Crystal	Symmetry	Method	Result
PbZn3Se3Te	P3m1, trigonal	PBEsol	volume of the conventional unit cell (8 atoms) 212.3 Å³; volume per atom 26.54 Å³
Hf3SiO8	I-42m, tetragonal	PBEsol	unit cell volume (24 atoms) 251.4 Å³; volume per atom 10.48 Å³
AuSn intermetallic	Cmmm, orthorhombic	PBEsol	volume of the unit cell (4 atoms) 84.72 Å³
Ti3C2N	P-3m1, trigonal	r2SCAN	volume of the conventional unit cell 119.6 Å³; number of formula units Z 2
In2PSb	P-4m2, tetragonal	PET-MAD-S 1.6 (machine-learned potential)	unit cell volume 120.2 Å³; number of formula units Z 1
niobium cobalt antimonide NbCo2Sb	Fm-3m, cubic	PBEsol	volume of the unit cell 224.3 Å³; number of formula units Z 4; volume per atom 14.02 Å³
alpha-SnO	-	r2SCAN+D3(BJ)	cell volume V (Z = 2) 68.86 Å³; volume per atom 17.21 Å³
CsNa(BF4)2	R-3, rhombohedral	r2SCAN	volume of the conventional unit cell (hexagonal axes, 36 atoms) 549.0 Å³
titanium phosphide TiP	P63/mmc, hexagonal	PBEsol	cell volume 119.9 Å³; number of atoms in the cell 8; volume per atom 14.99 Å³
CaAg intermetallic	Cmcm, orthorhombic	AM05	volume of the conventional unit cell (Z = 4) 210.4 Å³
Si3Ge5	P1	Tersoff (force field)	conventional cell volume 159.4 Å³; number of formula units Z 1
MoTeC2Se2	P2/m, monoclinic	LDA	unit-cell volume (6 atoms) 121.0 Å³
NaK2Rb2F5	C2/m	r2SCAN+SOC	unit-cell volume 376.0 Å³; number of formula units Z 2
YTiCu5Pd	Pmm2	PBEsol	conventional cell volume (Z = 1) 115.5 Å³
gallium aluminum phosphide GaAlP2	R3m, rhombohedral	PET-OMAD-S+D3(BJ) (machine-learned potential)	volume of the conventional unit cell (hexagonal axes) 237.1 Å³; number of atoms in the cell 12
Ni2Cu3 intermetallic	C2/m, monoclinic	MACE-MPA-0 (machine-learned potential)	unit cell volume 115.1 Å³; number of formula units Z 2